First-principles data

According to r²SCAN, Hf2Ni2Si3 in Cmcm, #63 has a reflectivity at 450 nm of 47 %, a reflectivity at 550 nm of 53 %, a reflectivity at 633 nm of 54 % and a reflectivity at 650 nm of 54 %.

At the r²SCAN level, Ni2CuAgN in P4/mmm, #123 shows a reflectivity at 450 nm of 40 %, a reflectivity at 550 nm of 47 %, a reflectivity at 633 nm of 43 % and a reflectivity at 650 nm of 42 %.